DFT results

Ag₂Li₄F₁₁ (P1, triclinic) by r2SCAN -> unit cell volume 202.5 Å³, number of formula units Z 1